Computed values

- Ga1 S2 Sb3 Se2 Te2 (space group Cm, No. 8): rVV10 volume of the unit cell (Z = 2) 574.1 Å³
- F1 Ir1 O39 Sn15 Ti4 (space group P1, No. 1): r²SCANh volume of the unit cell 697.8 Å³, number of formula units Z 1
- Mo1 Ru5 (space group Cm, No. 8): LDA volume of the unit cell 160.6 Å³, number of formula units Z 2
- SiS2 (space group P63/mmc): r²SCAN+D3(BJ) volume of the unit cell (6 atoms) 108.3 Å³, volume per atom 18.06 Å³
- Al7 Ca3 Pt4 (space group Immm, No. 71): r2SCAN volume of the unit cell 533.7 Å³, number of atoms in the cell 28
- langasite-type Sr3Ga3TaSi2O14: HSEsol volume of the unit cell (Z = 1) 296.2 Å³
- alpha-Fe: PBEsol volume of the unit cell 21.63 Å³, number of atoms in the cell 2, volume per atom 10.81 Å³
- SnPbSe2 (space group P63mc): BEEF-vdW volume of the unit cell (8 atoms) 292.2 Å³